Computed values

LaRuIrGa₂ in No. 119 by r²SCAN => unscreened intraband plasma energy 2.54 eV, lowest volume plasmon energy E_p 13.79 eV, α_s (opaque sample) 43 %, daylight transmission at 10 nm thickness 25 %, hyperbolic bandwidth 0.00 eV, ⟨ε_2^inter⟩ (800–2500 nm) 41
V₄Cr₃Co in No. 47 by r²SCAN => unscreened intraband plasma energy 4.37 eV, lowest bare plasma energy over all polarisations 4.20 eV, lowest volume plasmon energy E_p 10.56 eV, α_s (opaque sample) 40 %, daylight transmission at 10 nm thickness 14 %, hyperbolic bandwidth 0.00 eV
ThNi₂ in No. 191 by r²SCAN => unscreened intraband plasma energy 4.61 eV, lowest bare plasma energy over all polarisations 4.55 eV, lowest volume plasmon energy E_p 13.23 eV, Q_LSP (−ε′/ε″) at 633 nm 0.16, α_s (opaque sample) 39 %, daylight transmission at 10 nm thickness 20 %
AlTi₇N₈ in No. 225 by r²SCAN => unscreened intraband plasma energy 5.68 eV, lowest volume plasmon energy E_p 2.62 eV, spectral width of the transmission window above the plasmon 0.00 eV, Q_LSP (−ε′/ε″) at 633 nm 2.5, α_s (opaque sample) 29 %, daylight transmission at 10 nm thickness 72 %